Computed values

We ran DFT (r2SCAN) on Y2ScGe2 (space group P4/mbm, #127) and found that its ratio of the second-greatest to the greatest of the three principal plasma energies is 1, its share of sunlight that a flat surface absorbs is 53 %, its transmittance of daylight through a film 10 nm thick is 29 %, its plasmonic quality −ε1/ε2 at 633 nm is 0.00, its reflectance at 633 nm is 45 % and its contrast of the reflectance between polarisations at 633 nm is 3 points.